DFT results

CaCl6Pb (space group R-3) by r2SCAN+rVV10 => net magnetic moment 0.00 μB per formula unit
FeN3Pt3Ti6V2 (space group C2/m) by rMS-RPBEl (remark: another spin order may be lower) => magnetic moment per formula unit 4.60 μB
Be15Cu2Ti2 (space group R-3m) by r2SCAN meta-GGA => net magnetic moment 0.00 μB per formula unit
Zr9WMn3Ni (space group P63/mmc) by DFT (PBE) => total magnetic moment 0.00 μB per formula unit
Ca4LaTe5 (space group I4/mmm) by r2SCAN+rVV10 => magnetic moment per formula unit 0.00 μB
Au2HfTi (space group C2/m) by DFT (PBEsol) (remark: doubtful: it relaxed to a cell whose proportions differ from the given one's by over 8%; another spin order may be lower) => net moment per formula unit 1.05 μB
Cu3Ga3Te4Se2 (space group C2) by r2SCAN+rVV10 => net moment per formula unit 0.00 μB
C4Cd3N8Tl2 (space group P-3m1) by r2SCAN+rVV10 => net moment 0.00 μB/formula unit